Within PBE, KZn4SbAs2 (R-3m) is found to have an E_form of -0.25 eV per atom.
Li3ClF6 (Cmmm) was studied in HSE06, where its E_form equals -1.90 eV per atom.
Within r2SCAN, NaMnO2 (Pmmn) is found to have an E_form of -2.08 eV per atom.
Within PET-OMat-S (machine-learned potential), Pd2CuIn (P3m1) is found to have an E_form of -0.02 eV per atom.
Within PET-OMAD-S (machine-learned potential), CuTlTe2 (I-42d) is found to have an E_form of -0.07 eV per atom. Experiment gives CuTlTe2 (phase not stated) a formation enthalpy of -72.6 kJ/mol (298 K, EMF).
Within r2SCAN+rVV10, Rb7Br9 (P2/m) is found to have an E_form of -1.74 eV per atom.
Mg3Co2Ge3 (Cmcm) was studied in r2SCAN, where its E_form equals -0.18 eV per atom.
MgF2 (P4_2/m) was studied in PBE, where its E_form equals -3.45 eV per atom. In experiments on MgF2 (P42/mnm), the formation enthalpy is -263.5 kcal/mol (single crystal, 298 K).
Within r2SCAN, LiV4O5 (P-1) is found to have an E_form of -2.37 eV per atom.
CrC2 (P6222) was studied in SevenNet-l3i5 (machine-learned potential) (remark: doubtful: it relaxed to a cell whose proportions differ from the given one's by over 8%), where its E_form equals 1.06 eV per atom.
PtTcCl6 (P-1) was studied in r2SCAN+rVV10, where its E_form equals -0.81 eV per atom.
Na2S4O6·2H2O (C2) was studied in r2SCAN, where its E_form equals -1.29 eV per atom. Experiment gives Na2S4O6(H2O)2 (phase not stated) a formation enthalpy of -1.325 eV/atom (298 K).
Lu2VAsO8 (I-4m2) was studied in PBEsol, where its E_form equals -2.74 eV per atom.
L12 Pd3Au (Pm-3m) was studied in r2SCAN, where its E_form equals -0.06 eV per atom.
Ta2B (P-3m1) was studied in r2SCAN, where its E_form equals -0.43 eV per atom.
Within r2SCAN+rVV10, PbGeTe2 (R3m) is found to have an E_form of -0.23 eV per atom.
AcBC2N2 (P-1) was studied in PBEsol, where its E_form equals -0.29 eV per atom.
Within r2SCAN, NiMnSbO6 (Cmmm) is found to have an E_form of -1.53 eV per atom.
Within PET-OMat-S+D3(BJ) (machine-learned potential), YInN2 (R-3m) is found to have an E_form of -0.92 eV per atom.
Within r2SCAN+U, BaCeYb2O5 (Cmc2_1) is found to have an E_form of -3.45 eV per atom.
Within PBE+D3(BJ), MgZn3Se4 (Pmm2) is found to have an E_form of -0.72 eV per atom.
Sc2BGe2 (I4/mmm) was studied in PBE (remark: doubtful: it includes the strain energy of another functional's geometry), where its E_form equals -0.08 eV per atom.
CsK3I4 (Pm-3m) was studied in PBEsol, where its E_form equals -1.62 eV per atom.
Within PBEsol, Ti2CSi (Imm2) is found to have an E_form of -0.50 eV per atom.